First-principles data

Calculations on PbSnTeS (Pmmm) with DFT (PBEsol) (remark: doubtful: the cell and its end members may not have kept one structure) yield a ΔH_mix relative to PbSnS2 (P4/mmm) and PbSnTe2 (P4/mmm) of 84.89 meV atom⁻¹.